First-principles data

1. PtSnS3 (R3m, no. 160): rev-vdW-DF2 calculated density 6.56 g/cc, formation energy ΔEcp relative to the most competing phases 86 meV/atom, D(EF) 0.19 per eV per atom
2. ditungsten boride (W2B) (I4/mcm, no. 140), (211) slab: PBEsol surface energy per unit area 3.46 J m⁻²
3. NaAgIn2S2Te2 (C2): HSE06 (remark: without LO-TO splitting) top zone-centre optical mode 303 1/cm
4. YScGa2N4 (P4/mmm, no. 123), at the lattice parameters of YScIn2N4: revTPSS electronic density of states near the Fermi level (within about 0.2 eV) 0.130 states/eV per atom
5. CaMnF4 (C2/c): r2SCAN+U per-atom electron population of the occupied Mn(3d) states 5.1, Mn 3d-band center vs. VBM (occupied states) -1.71 eV, per-atom electron population of the occupied F(2p) states 5.8, F 2p-band center vs. VBM (occupied states) -4.02 eV
6. lithium fluorosulfonate (LiSO3F) (C2/m, no. 12), free holes: HSE06 + SOC (remark: The holes are so heavy that they may hop rather than move in bands, which the calculation assumes) Seebeck coefficient S at T = 300 K and doping concentration 1e+18 cm⁻³ 733 μV K⁻¹, Seebeck coefficient S at T = 300 K and doping concentration 1e+19 cm⁻³ 534 μV K⁻¹, Seebeck coefficient S at T = 300 K and doping concentration 1e+20 cm⁻³ 337 μV K⁻¹, Seebeck coefficient S at T = 300 K and doping concentration 1e+21 cm⁻³ 149 μV K⁻¹
7. amorphous SiAlTiOx (Si:Al:Ti = 78:12:10): a learned potential mass density (ρ) 2.265 g/cc, total atom concentration 65.767 atoms/nm³, average cation CN 4.051
8. amorphous GeO (atomic ratio Ge:O = 33.3:66.7), N(O), site average: HSE06 (remark: this method missed its lab check; a learned potential made the glass) vertical transition level (0 → -1) relative to the valence band maximum 4.63 eV, vertical defect level below Ec, charge state 0 to -1 0.59 eV, vertical transition level (-1 → 0) relative to the valence band maximum 1.76 eV, vertical defect level below Ec, charge state -1 to 0 3.47 eV
9. ThMgSi2 (I41/amd): r2SCAN worst-axis ρ0λ 23.0 ×10⁻¹⁶ Ω m²
10. PdGeS (Pca21, no. 29): HSE06 + SOC Seebeck coefficient α at 300 K without doping -343 μV K⁻¹, Seebeck coefficient α at 600 K without doping -198 μV K⁻¹, Seebeck coefficient α at 900 K without doping -143 μV K⁻¹
11. C10H18N2O2 (P-1, no. 2): r2SCAN+rVV10 bulk modulus K 11 GPa
12. C12H6O4S2 (P21/c, no. 14): r2SCAN+rVV10 EFG tensor eigenvalue Vzz for S 18.6 ×10²¹ V/m², (Vxx − Vyy)/Vzz at the S site 0.84, magnitude of the S quadrupole coupling constant 31.2 MHz, maximum sulfur nuclear quadrupole resonance (NQR) frequency 17.4 MHz
13. MgSi16O32 (P2/m, no. 10): r2SCAN elastic stiffness constant C46 0.1 GPa
14. chalcopyrite BeSiAs2, P(Si), under the most favorable growth conditions for the defect: r2SCAN with HSE06 band edges ΔHf (EF = E_VBM + Eg/2) 1.05 eV
15. Mg8Al15Ge (C2, no. 5): r2SCAN-L electronic density of states near the Fermi level (within about 0.4 eV) 0.429 states/eV per atom
16. dimagnesium carbide (Mg2C) (Fm-3m, no. 225), +0.75% equibiaxial strain in (110): PBEsol (remark: without LO-TO splitting) top zone-centre optical mode 407 1/cm
17. LaYPdCu (F-43m, no. 216): r2SCAN per-atom electron population of the occupied La(5d) states 2.5, La 5d-band center vs. EF (occupied states) -2.13 eV, per-atom electron population of the occupied La(4f) states 0.2, La 4f-band center vs. EF (occupied states) -2.02 eV, per-atom electron population of the occupied Y(4d) states 1.9, Y 4d-band center vs. EF (occupied states) -2.14 eV
18. Rb2HgSnTe4 (I-42m, no. 121): r2SCAN + SOC (remark: The undoped crystal's own electrons and holes change the coefficient by 10 μV/K or more up to 10¹⁸ per cm³ at 600 K and up to 10¹⁹ at 900 K, and the second set's often at heavier doping and lower temperature too. Those values, of which some even have their sign reversed, hang on the gap, and on giving electrons and holes the same relaxation time. r2SCAN usually makes a gap too narrow. HSE06 gives these bands a gap of 1.00 eV) undoped a-axis Seebeck coefficient at 300 K -539 μV K⁻¹, undoped a-axis Seebeck coefficient at 600 K -323 μV K⁻¹, undoped a-axis Seebeck coefficient at 900 K -240 μV K⁻¹, c-axis Seebeck coefficient αc (undoped, T = 300 K) -662 μV K⁻¹, c-axis Seebeck coefficient αc (undoped, T = 600 K) -302 μV K⁻¹, c-axis Seebeck coefficient αc (undoped, T = 900 K) -212 μV K⁻¹
19. MnFeF4 (P21/c): r2SCAN+U per-atom electron population of the occupied Mn(3d) states 5.1, Mn 3d-band center vs. VBM (occupied states) -2.51 eV, per-atom electron population of the occupied Fe(3d) states 6.1, Fe 3d-band center vs. VBM (occupied states) -3.26 eV, per-atom electron population of the occupied F(2p) states 5.7, F 2p-band center vs. VBM (occupied states) -5.36 eV
20. Sr2PtAu3 (Pmm2): r2SCAN modulus of elasticity in shear 17.9 GPa, modulus of elasticity 49.0 GPa, Poisson ratio 0.37, calculated density 10.6 g/cc, bulk modulus under hydrostatic loading 55.1 GPa, AU 1.4
21. Np2BrF6 (C2/m, no. 12): r2SCAN DOS effective mass md* of the conduction band 7.1 m_e, effective density of states in the conduction band at 300 K 4.8e+20 cm^-3, spacing of the two lowest conduction bands in the spin channel of the CBM 1.03 eV, opposite-spin CB edge relative to the overall CB minimum 2.08 eV, mh 23 m_e, mdh* 12 m_e
22. RuCu11 (C2/m, no. 12): HSE06 electronic density of states near the Fermi level (within about 0.4 eV) 0.292 states/eV per atom
23. La2Pd9Au (P4/mmm, no. 123): r2SCAN ΔEf -0.55 eV per atom
24. ordered Ge0.4375Si0.5625 (Pm, no. 6), mobile electrons: HSE06 + SOC Seebeck coefficient S at T = 300 K and doping concentration 1e+18 cm⁻³ -465 μV K⁻¹, Seebeck coefficient S at T = 300 K and doping concentration 1e+19 cm⁻³ -272 μV K⁻¹, Seebeck coefficient S at T = 300 K and doping concentration 1e+20 cm⁻³ -110 μV K⁻¹, Seebeck coefficient S at T = 300 K and doping concentration 1e+21 cm⁻³ -39 μV K⁻¹
25. cubic ZrIr3(100)/orthorhombic ZrSi(010) interface: r2SCAN+rVV10 work of separation 6.61 J m⁻², closest atomic contact across the interface 2.43 Å, Φ(ZrIr3) − Φ(ZrSi) 0.58 eV
26. yttrium orthovanadate (YVO4) (P4/nbm, no. 125): r2SCAN calculated smallest direct gap 2.63 eV; vs lab value: YVO4 (I41/amd): band gap 3.5 eV
27. Zr3NiGa3 (C2/m, no. 12): r2SCAN absorption cross section per unit volume of a small sphere in water from 400 to 700 nm 16 μm²/μm³, absorption cross section per unit volume of a small sphere in water from 700 to 1350 nm 6.6 μm²/μm³
28. FeMnPtPd2Ni3 (Pm, no. 6), at 6 gigapascals: PBEsol electronic density of states near the Fermi level (within about 0.2 eV) 0.950 states/eV per atom, spin polarization around the Fermi energy -46.92 %, maximum spin magnetic moment on a single atom 3.350 μ_B
29. LaMoN3 (R3c, no. 161): r2SCAN + SOC (remark: The undoped crystal's own electrons and holes change the coefficient by 10 μV/K or more up to 10¹⁸ per cm³ at 900 K, and the second set's often at heavier doping and lower temperature too. Those values hang on the gap, and on giving electrons and holes the same relaxation time. r2SCAN usually makes a gap too narrow. HSE06 gives these bands a gap of 1.91 eV) intrinsic a-axis conductivity per unit relaxation time (σa/τ) at T = 900 K 0.0050 ×10¹⁸ per Ω m s, c-axis electrical conductivity per relaxation time σ/τ of the undoped material at 900 K 0.0058 ×10¹⁸ per Ω m s
30. ordered NaBr0.5Cl0.5 (R-3m, no. 166): r2SCAN DOS effective mass md* of the conduction band 0.37 m_e, effective density of states in the conduction band at 300 K 5.7e+18 cm^-3, gap to the next-higher conduction band 1.88 eV, mh 2.5 m_e, mdh* 5.9 m_e, effective density of states at the valence band edge at 300 K 3.6e+20 cm^-3
31. Fe1−xPtx (x = 0.254) (Fm-3m, no. 225), substitutionally disordered alloy: r2SCAN (remark: The cell didn't keep the structure that is given, since it was strained by 25%, so its values are those of a distorted form) average Fe–Fe bond length 2.68 Å, average length of the iron–platinum bonds in this structure 2.70 Å, average Pt–Pt bond length 2.81 Å
32. Sr2TaNO3 (Immm), +1.5% biaxial strain in the (001) plane: r2SCAN atomic volume 15.1 Å³/atom